{"formula": "Th2W2O7", "sg": "No. 227", "xc": "r²SCAN+U", "mass density [g/cm³]": 10.38, "signed distance to the hull of all other phases (positive above) [meV/atom]": 193}
{"formula": "Co3PtBe4", "sg": "No. 123", "xc": "DFT-r2SCAN", "mass density [g/cm³]": 9.06, "signed distance to the hull of all other phases (positive above) [meV/atom]": 39, "E_coh [eV atom⁻¹]": 4.71, "DOS at the Fermi level [per eV per atom]": 0.37}
{"formula": "Pb8Cd2Te3SSe6", "sg": "No. 6", "xc": "DFT-PBEsol", "mass density [g/cm³]": 8.111, "avg. NN distance rNN [angstrom]": 2.959, "lattice constant a [angstrom]": 7.504, "cell parameter along the b axis [angstrom]": 4.308, "c lattice constant [angstrom]": 17.74, "β (conventional cell) [degrees]": 98.32}
{"formula": "amorphous germanium-silicon-tellurium-selenium (23 at.% Ge, 5 at.% Si, 62 at.% Te and 10 at.% Se)", "xc": "r²SCAN+rVV10", "remark": "a learned potential made the glass", "ρ [g/cm³]": 5.122, "Young modulus [GPa]": 19.506, "mean coordination number ⟨r⟩": 2.600, "mean bond length [angstrom]": 2.615, "per-atom formation energy [eV atom⁻¹]": 0.010}
{"formula": "Fe5Al4", "sg": "I4/mmm", "xc": "DFT-r2SCAN", "mass density [g/cm³]": 5.53, "signed distance to the hull of all other phases (positive above) [meV/atom]": 71, "E_coh [eV atom⁻¹]": 4.36, "DOS at the Fermi level [per eV per atom]": 0.49}
{"formula": "SrRu0.5As1.5O6", "sg": "No. 162", "case": "random mixed crystal", "xc": "DFT-r2SCAN", "mass density [g/cm³]": 4.99, "excess volume relative to Vegard's law [%]": 0.2}
{"formula": "Sr2Lu2O5", "sg": "No. 36", "xc": "DFT-r2SCAN", "mass density [g/cm³]": 7.46, "signed distance to the hull of all other phases (positive above) [meV/atom]": 55, "E_coh [eV atom⁻¹]": 6.37}
{"formula": "a-Si-B-Mg-O (cation ratio Si:B:Mg = 72:14:14)", "xc": "r²SCAN+rVV10", "remark": "a learned potential made the glass", "ρ [g/cm³]": 2.320, "Young modulus [GPa]": 65.763, "average cation CN": 3.935, "mean bond length [angstrom]": 1.652, "per-atom formation energy [eV atom⁻¹]": -2.904}
{"formula": "NbMoO5", "sg": "No. 8", "xc": "r²SCAN+U", "mass density [g/cm³]": 4.59, "signed distance to the hull of all other phases (positive above) [meV/atom]": 27}
{"formula": "Bi2Ti2O7", "sg": "C2/m", "xc": "DFT-r2SCAN", "mass density [g/cm³]": 6.48}
{"formula": "BaZrNbSe5", "sg": "No. 2", "xc": "DFT-r2SCAN", "mass density [g/cm³]": 5.11, "signed distance to the hull of all other phases (positive above) [meV/atom]": 29, "E_coh [eV atom⁻¹]": 4.92, "DOS at the Fermi level [per eV per atom]": 0.07}
{"formula": "Pd2AuGaO5", "sg": "No. 11", "xc": "DFT-r2SCAN", "mass density [g/cm³]": 8.10, "signed distance to the hull of all other phases (positive above) [meV/atom]": 55, "E_coh [eV atom⁻¹]": 4.03}
{"formula": "SrBeF4 (strontium tetrafluoroberyllate)", "sg": "No. 14", "xc": "r²SCAN+rVV10", "mass density [g/cm³]": 3.96, "signed distance to the hull of all other phases (positive above) [meV/atom]": -57, "E_coh [eV atom⁻¹]": 5.52}
{"formula": "LaPd5", "sg": "No. 191", "xc": "DFT-r2SCAN", "mass density [g/cm³]": 10.08, "signed distance to the hull of all other phases (positive above) [meV/atom]": -36, "E_coh [eV atom⁻¹]": 4.67, "DOS at the Fermi level [per eV per atom]": 0.99}
{"formula": "MgCd3(CO3)4", "sg": "No. 148", "xc": "DFT-r2SCAN", "mass density [g/cm³]": 4.59, "signed distance to the hull of all other phases (positive above) [meV/atom]": 2, "E_coh [eV atom⁻¹]": 5.16}
{"formula": "MnAu3Sn4", "sg": "No. 164", "xc": "DFT-r2SCAN", "mass density [g/cm³]": 10.37, "signed distance to the hull of all other phases (positive above) [meV/atom]": 34, "E_coh [eV atom⁻¹]": 3.45, "DOS at the Fermi level [per eV per atom]": 0.35}
{"formula": "Mg9Ga2O12", "sg": "No. 12", "case": "no spin", "xc": "DFT-r2SCAN", "mass density [g/cm³]": 4.17, "E_coh [eV atom⁻¹]": 5.15}
{"formula": "Pt2HfGe", "sg": "No. 63", "xc": "DFT-r2SCAN", "mass density [g/cm³]": 16}
{"formula": "YScFe4", "sg": "F-43m", "xc": "DFT-r2SCAN", "mass density [g/cm³]": 6.33}
{"formula": "Zn2ZrO4", "sg": "Pbca", "xc": "DFT-r2SCAN", "mass density [g/cm³]": 5.54, "signed distance to the hull of all other phases (positive above) [meV/atom]": 104, "E_coh [eV atom⁻¹]": 5.29}
{"formula": "a-Hf28Si9.8O35.5N26.7", "xc": "r²SCAN+rVV10", "remark": "a learned potential made the glass", "ρ [g/cm³]": 8.29}
{"formula": "ScHf2Co9", "sg": "No. 166", "xc": "DFT-r2SCAN", "mass density [g/cm³]": 9.79}
{"formula": "RbBaTiNbO6", "sg": "Imm2", "xc": "DFT-r2SCAN", "mass density [g/cm³]": 5.70, "E_coh [eV atom⁻¹]": 6.14}
{"formula": "KLaPo2", "sg": "No. 194", "xc": "DFT-PBEsol", "mass density [g/cm³]": 6.158, "avg. NN distance rNN [angstrom]": 3.358, "lattice constant a [angstrom]": 4.720, "c lattice constant [angstrom]": 16.66, "average nearest-neighbor distance at the 6-coordinate La site [angstrom]": 3.281}